{"compound": "Ba4Zn(PO4)3", "space_group": "P-3m1", "method": "r2SCAN meta-GGA", "magnetic moment [μB/formula unit]": 0.00}
{"compound": "lithium strontium hexafluoroaluminate (LiSAF)", "method": "r²SCAN+rVV10", "magnetic moment [μB/formula unit]": 0.00}
{"compound": "VZr2S3Se3", "space_group": "P3m1", "method": "DFT (PBEsol)", "remark": "another spin order may be lower", "magnetic moment [μB/formula unit]": 1.06}
{"compound": "UAs2 (uranium diarsenide)", "space_group": "P4/nmm", "method": "TASK", "remark": "other calculations of this phase find no net moment", "magnetic moment [μB/formula unit]": 1.67}